First-principles data

r²SCAN run on HfCu4Al [F-43m] finished: energy above the convex hull = 73 meV per atom, atomization energy per atom = 4.45 eV per atom, DOS at the Fermi level = 0.43 per eV per atom, γ_band = 6.12 mJ/(mol K²), density ρ = 9.37 g/cm³, DFT+SOC formation energy = -0.197 eV per atom